Computed values

crystal	functional	remark	vibrational entropy at room temperature [k_B per atom]	phonon zero-point energy [meV atom⁻¹]
amorphous lanthanum silicon oxide (La0.61Si0.39O1.695)	r2SCAN+rVV10	a learned potential made the glass	2.55	72.6
a-Fe-Si-B-Zr-Cu (13 at.% Si, 9 at.% B, 3 at.% Zr and 1 at.% Cu, balance Fe)	r2SCAN	a learned potential made the glass	3.19	44.6
amorphous Sb59S29Te12	r2SCAN+rVV10	a learned potential made the glass	5.23	24.2
amorphous tantalum silicon oxide (Ta0.62Si0.38O2.31)	r2SCAN+rVV10	a learned potential made the glass	2.19	83.2
amorphous Fe89Ta11	r2SCAN	a learned potential made the glass; some cells are partly ordered	3.66	35.7
amorphous Al52Ti35Ta13 oxide	r2SCAN+rVV10	a learned potential made the glass	1.85	82.6
a-Zn-Si-O (cation ratio Zn:Si = 79:21)	r2SCAN+rVV10	a learned potential made the glass	2.55	70.4
a-PTe3Se6	r2SCAN+rVV10	a learned potential made the glass	5.39	24.6
a-(Al0.67La0.33)2O3	r2SCAN+rVV10	a learned potential made the glass	2.16	77.5
amorphous Ge26Sn10Se64	r2SCAN+rVV10	a learned potential made the glass	4.91	27.1
a-Si25.9B8.9Al2.2O52.3N10.7	r2SCAN+rVV10	a learned potential made the glass; the cells have voids	1.55	111
amorphous Al52Hf38Si10 oxynitride with 50% N	r2SCAN+rVV10	a learned potential made the glass	1.91	83.8